Simulation summary

With r2SCAN with the gap of G0W0 from r2SCAN, with independent particles, we obtain for TiV₂O₇ (titanium vanadium oxide) [Pa3̄] (gap: G0W0, wavelength: 248, period: 100, width: 30, height: 150) an index of refraction of the film at 248 nm of 2.62 and a k_film(248 nm) of 1.26.